Calculated properties

defect chalcopyrite cadmium gallium telluride, at 600 K by r2SCAN+rVV10 → phonon frequency below which 50% of the heat is carried for a grain size of 100 nm 32 cm⁻¹, phonon frequency below which 90% of the heat is carried for a grain size of 100 nm 65 cm⁻¹